Computed values

Formula	Space group	Functional	Result
Ba2UO2N2	I4/mmm, no. 139	r²SCAN	average Ba Bader charge 1.51 e; average U Bader charge 2.61 e; average O Bader charge -1.34 e; average N Bader charge -1.48 e
La4SnBi2Te	I-4m2, no. 119	r2SCAN+rVV10	average La Bader charge 1.53 e; average Sn Bader charge -1.67 e; average Bi Bader charge -1.55 e; average Te Bader charge -1.35 e